DFT results

crystal  symmetry  theory  result
Rb₄U₃PuSe₈  R3̄m  r²SCAN+rVV10  hull distance 0.0 meV/atom; cohesive energy per atom 4.59 eV per atom; total density of states (TDOS) at E_F 0.19 per eV per atom; unrenormalised electronic heat capacity coefficient 7.2 mJ/(mol K²); calculated density 6.28 g/cm^3; ΔH_f (incl. SOC) -1.651 eV per atom
Fe3Pb2  R-3m  PBEsol+DMFT  γ 170.10 mJ/(mol K²)
ScTeSe₄  C2/m  r²SCAN+rVV10  hull distance 109 meV/atom; cohesive energy per atom 3.64 eV per atom; total density of states (TDOS) at E_F 0.45 per eV per atom; unrenormalised electronic heat capacity coefficient 6.36 mJ/(mol K²); calculated density 5.23 g/cm^3; ΔH_f (incl. SOC) -0.717 eV per atom
Ga₂TaSbO₈  Cmmm  DFT (r2SCAN)  constant-volume heat capacity at 50 K 26 J/(mol K); constant-volume heat capacity at 100 K 80 J/(mol K); constant-volume heat capacity at 200 K 169 J/(mol K); constant-volume heat capacity at 298 K 220 J/(mol K); constant-volume heat capacity at 600 K 274 J/(mol K); constant-volume heat capacity at 1000 K 289 J/(mol K)